{"formula": "monoclinic ZnCd4Te5", "sg": "No. 8", "xc": "N12", "mean electron effective mass [electron masses]": 0.06}